DFT results

* Y3InS6 in Cmc2_1: PET-MAD-S 1.6 (machine-learned potential) unit-cell volume 945.6 Å³, number of formula units Z 4
* Au2TiF6 in P-31m: PET-MAD-S 1.6+D3(BJ) (machine-learned potential) unit cell volume (Z = 1) 120.3 Å³
* Al3As2Sb in P3m1: PET-OMat-S+D3(BJ) (machine-learned potential) cell volume V (Z = 1) 148.8 Å³
* C7H11ClN2OS in C2: r2SCAN+rVV10 conventional cell volume 924.6 Å³, number of formula units Z 4